According to r2SCAN meta-GGA, Tl₂PdF₆ (P3̄m1) has a convex hull distance ΔE_hull of 15 meV atom⁻¹, a cohesive energy of 3.32 eV atom⁻¹, a mass per unit volume of 7.30 g cm⁻³ and a formation energy with SOC of -1.770 eV atom⁻¹. At the r²SCAN+rVV10 level, HfTe5 (Cmcm) shows a real permittivity ε′ at 633 nm of 0.37 and an absorptive part ε2 of the complex permittivity for 633 nm light of 8.9. According to r²SCAN with spin–orbit coupling, free holes in Ni2In-type strontium fluoride has a thermopower at 300 K for a doping level of 1e+18 cm⁻³ of 698 μV/K, a thermopower at 300 K for a doping level of 1e+19 cm⁻³ of 500 μV/K, a thermopower at 300 K for a doping level of 1e+20 cm⁻³ of 306 μV/K and a thermopower at 300 K for a doping level of 1e+21 cm⁻³ of 140 μV/K. At the r²SCAN+U level, CoTi₄(PO₄)₆ (R3̄) shows a second-order elastic constant C15 of -2.2 GPa. At the r²SCAN+rVV10 level, MgO (100) (Fm3̄m) on a SnO (001) (P4/nmm) substrate shows a work per unit area to separate the interface into two free surfaces of 0.286 J/m², a minimum interfacial distance of 3.53 Å and a dipole potential step across the interface of -0.331 eV. According to r²SCAN+rVV10, Ga₂Se₃ (digallium triselenide) (P6₁22) has a m* of holes parallel to the (001) plane of 2.1 m_0 and a c-axis hole effective mass of 0.46 m_0. According to r²SCAN+rVV10, Ge₃MoSe₆ (P1) has a V/N of 25.3 A^3/atom. According to r2SCAN meta-GGA, ScNb₂Ni₉ (P4/mmm) has a G-modulus of 63.1 GPa, a modulus of elasticity in tension of 171 GPa, a transverse contraction ratio of 0.36, a mass per unit volume of 8.62 g cm⁻³, a B of 201 GPa and an elastic anisotropy (universal index) of 0.06. At the r²SCAN+rVV10 level, HfBr₂Cl₆ (C2/c) shows a magnitude of CQ(Br) of 976 MHz and a highest pure quadrupole resonance frequency of bromine of 488 MHz. At the r²SCAN+U level, CuFeHf₂O₆ (P1̄) shows a mass per unit volume of 7.78 g cm⁻³ and an E_hull (compound itself excluded from the hull) of 77 meV atom⁻¹. According to HSE06 with spin–orbit coupling, Zr₂Pt₂AlSb (I4̄2d) has an intrinsic thermopower at 900 K with a scattering rate proportional to the density of states of -496 μV/K. At the r²SCAN+rVV10 level, RbPrSe₂ (101̄4) (R3̄m) on a ScNiBi (110) (F4̄3m) substrate shows a work per unit area to separate the interface into two free surfaces of 0.70 J/m², a minimum interfacial distance of 2.71 Å and a dipole potential step across the interface of -0.69 eV.